Compound; Space group; Theory; Result
Mg3Ni2PtIn3; P-62m; r2SCAN meta-GGA; "quadrupole coupling size (Ni) 6.31 MHz; highest NQR line (Ni) 3.15 MHz; field gradient Vzz (In) 4.68 ×10²¹ V/m²; field gradient's asymmetry (In) 0.33; quadrupole coupling size (In) 87.4 MHz; highest NQR line (In) 14.4 MHz"
SrCaBiF2 (strontium calcium bismuth fluoride); I4mm; r2SCAN meta-GGA; "quadrupole coupling size (Ca) 0.566 MHz; highest NQR line (Ca) 0.121 MHz; field gradient Vzz (Bi) -74.5 ×10²¹ V/m²; field gradient's asymmetry (Bi) 0.00; quadrupole coupling size (Bi) 760 MHz; highest NQR line (Bi) 127 MHz"
CuClF4; P2/c; r2SCAN+rVV10; "quadrupole coupling size (Cl) 151 MHz; highest NQR line (Cl) 75.8 MHz"
Ta-Mn-Pt compound Ta2MnPt9; P4/mmm; r2SCAN meta-GGA; "quadrupole coupling size (Mn) 11.0 MHz; highest NQR line (Mn) 3.31 MHz"
Y3AlO (yttrium aluminum oxide); Cmcm; r2SCAN meta-GGA; "quadrupole coupling size (O) 0.538 MHz; highest NQR line (O) 0.159 MHz"
Hf2MoB2 (hafnium molybdenum boride); Immm; r2SCAN meta-GGA; "quadrupole coupling size (Mo) 7.91 MHz; highest NQR line (Mo) 2.14 MHz; field gradient Vzz (B) 0.36 ×10²¹ V/m²; field gradient's asymmetry (B) 0.60; quadrupole coupling size (B) 0.348 MHz; highest NQR line (B) 0.184 MHz"
CaHfRu6B4 (calcium hafnium ruthenium boride); Pmmm; r2SCAN meta-GGA; "quadrupole coupling size (Hf) 1009 MHz; highest NQR line (Hf) 210 MHz"
Ta4MnCo; I422; r2SCAN meta-GGA; "quadrupole coupling size (Mn) 9.03 MHz; highest NQR line (Mn) 2.71 MHz; field gradient Vzz (Co) 1.02 ×10²¹ V/m²; field gradient's asymmetry (Co) 0.00; quadrupole coupling size (Co) 10.4 MHz; highest NQR line (Co) 2.23 MHz"